Calculated properties

Q: What does DFT-r2SCAN give for SmScSb [I4/mmm]?
A: The conventional cell volume is 327.4 Å³ and the number of formula units Z is 4.

Q: What does r2SCAN+rVV10 give for BeIrSbTe2 [Pca21]?
A: The conventional cell volume (Z = 4) is 439.2 Å³.

Q: What does MACE-MPA-0+D3(BJ) (machine-learned potential) give for ordered Hg0.375Zn0.625O [Pm]?
A: The conventional cell volume is 225.1 Å³ and the number of atoms in the cell is 16.

Q: What does DFT-PBEsol give for Heusler LiAg2Sn [Fm-3m]?
A: The conventional cell volume is 278.3 Å³, the number of atoms in the cell is 16 and the volume per atom is 17.39 Å³.

Q: What does r2SCANh give for Cd2AlPN4 [I-42m]?
A: The conventional cell volume (16 atoms) is 190.4 Å³.

Q: What does DFT-r2SCAN give for La2FePdN [P4/mmm]?
A: The conventional cell volume (Z = 1) is 101.3 Å³.

Task: estimate the PET-MAD-S 1.6 (machine-learned potential) result for Zn2GeGa5 [P3m1].
Answer: conventional cell volume (8 atoms) 157.9 Å³

Task: estimate the DFT-PBEsol result for MnIr3 [P63/mmc] (remark: not the ground state).
Answer: conventional cell volume (Z = 2) 106.9 Å³

Q: What does DFT-r2SCAN give for Te3SeO12 [P4/m]?
A: The conventional cell volume (Z = 1) is 194.8 Å³.

Task: estimate the DFT-r2SCAN result for GaAl2Sb3 [P3m1].
Answer: conventional cell volume 176.0 Å³, number of atoms in the cell 6 and volume per atom 29.34 Å³

Task: estimate the DFT-r2SCAN result for MgCo8Al7 [Pm-3m].
Answer: conventional cell volume (16 atoms) 183.0 Å³

Q: What does PET-MAD-S 1.6+D3(BJ) (machine-learned potential) give for PbGeC2 [P3m1]?
A: The conventional cell volume (4 atoms) is 60.11 Å³.

Q: What does PET-MAD-S 1.6 (machine-learned potential) give for PtGeSe [P213]?
A: The conventional cell volume is 223.5 Å³ and the number of formula units Z is 4.

Q: What does r2SCAN+rVV10 give for KCu2F6 [Ima2]?
A: The conventional cell volume (36 atoms) is 510.8 Å³.

Task: estimate the HSE12 result for Y2AuZn3 [P4mm].
Answer: conventional cell volume (Z = 1) 122.8 Å³

Task: estimate the r2SCAN+D3(BJ) result for HfSn3S8 [C2/m].
Answer: conventional cell volume 549.8 Å³, number of formula units Z 2 and volume per atom 22.91 Å³